Formula, Symmetry, Case, expt., Method, Result
rhombohedral CW2Zn, "R-3m, #166", -, -, PET-OMAD-S (machine-learned potential), bulk modulus K 212 GPa
rhombohedral CsO2Tm, "R-3m, #166", -, -, r2SCAN, "m* of holes parallel to the (001) plane 2.8 mₑ; m*h,∥c 1.2 mₑ"
rhombohedral CO2 (carbon dioxide), "R-3c, #167", hydrogen interstitial, -, "r²SCAN+rVV10, against HSE06's band edges", "min(ET − EV, EC − ET) for the deepest defect level 3.88 eV; depth of the donor charge transition level from the CBM 4.62 eV; acceptor ionization energy ΔEA from the valence band edge 5.25 eV; formation energy of interstitial H⁺ with the Fermi level at the valence band maximum -1.34 eV"
monoclinic F4HK5, "C2/m, #12", -, -, r2SCAN, formation energy -2.40 eV atom⁻¹
cubic strontium fluoride, -, "[001], [110] shear strain component = +1.5%", SrF2 (Fm-3m): thermal conductivity = 8 W/(m K) (undoped), r2SCAN, frequency of the lowest Γ-point optical mode (negative values denote imaginary frequencies) 220.0 1/cm; directionally averaged lattice thermal conductivity κL at 300 K 10.39 W/(m·K); average lattice thermal conductivity of the isotopically pure crystal at 300 K 10.41 W/(m·K)
orthorhombic CdSeTe4Zn4, "Imm2, #44", n-type carriers, -, r²SCAN + SOC, absolute Seebeck coefficient S(T = 600 K) at doping level N = 1e+18 cm⁻³ -308 uV/K; absolute Seebeck coefficient S(T = 600 K) at doping level N = 1e+19 cm⁻³ -135 uV/K; absolute Seebeck coefficient S(T = 600 K) at doping level N = 1e+20 cm⁻³ -56 uV/K
C40 tantalum disilicide, -, inner-shell 4f7/2 electrons of Ta atoms, -, HSE06, electron binding energy with the Fermi level taken as zero 22.21 eV
rhombohedral Ag4CaIn2Zn, "R-3m, #166", -, -, r2SCAN, 11 component of the elastic stiffness tensor in Voigt notation 116 GPa; 12 component of the elastic stiffness tensor in Voigt notation 62.5 GPa; 13 component of the elastic stiffness tensor in Voigt notation 41.3 GPa; 33 component of the elastic stiffness tensor in Voigt notation 49.6 GPa; 44 component of the elastic stiffness tensor in Voigt notation 8.2 GPa; 14 component of the elastic stiffness tensor in Voigt notation -11.3 GPa